{"formula": "Y2ZnGa3", "sg": "P3m1", "xc": "PET-MAD-S 1.6 (machine-learned potential)", "unit-cell volume [Å³]": 121.2, "number of formula units Z": 1}
{"formula": "Co7 Si1", "sg": "Im-3m", "xc": "DFT-r2SCAN", "unit-cell volume [Å³]": 175.2, "number of atoms in the cell": 16}
{"formula": "Ti2NbIn", "sg": "Fm-3m", "xc": "DFT-PBEsol", "conventional cell volume (16 atoms) [Å³]": 278.9}
{"formula": "Bi2 K3 Li2 Rb1", "sg": "Pm", "xc": "DFT-r2SCAN", "volume of the conventional unit cell [Å³]": 307.8, "number of atoms in the cell": 8}
{"formula": "Pd1 Pt1 Ru2 Si4", "sg": "Pm", "xc": "MACE-MPA-0 (machine-learned potential)", "volume of the conventional unit cell [Å³]": 115.3, "number of formula units Z": 1, "volume per atom [Å³]": 14.41}
{"formula": "wurtzite AlAs", "sg": "P63mc", "xc": "DFT (LDA)", "unit cell volume (Z = 2) [Å³]": 89.28}
{"formula": "ordered Sn0.1Ge0.7Si0.2", "sg": "R3m", "xc": "GFN1-xTB (tight binding)", "cell volume (hexagonal axes) [Å³]": 736.6, "number of atoms in the cell": 30}
{"formula": "O4 Rb4 Rh1", "sg": "C2/m", "xc": "DFT (LDA)", "cell volume (18 atoms) [Å³]": 348.5}